Calculated properties

[r2SCAN] CaScPt2Ga2 (space group P-3m1, #164): resistivity times mean free path along worst axis = 19.1 ×10⁻¹⁶ Ω m²
[r2SCAN] Ca5Pt2Ag (space group I4/mcm, #140): resistivity times mean free path along worst axis = 23.9 ×10⁻¹⁶ Ω m²
[r2SCAN] Co2Ni3Rh (space group C2/m, #12): resistivity times mean free path along worst axis = 11.7 ×10⁻¹⁶ Ω m², spin polarisation of current = 54 %
[r2SCAN] LaAu2InAl (space group P4/nmm, #129): resistivity times mean free path along worst axis = 18.1 ×10⁻¹⁶ Ω m²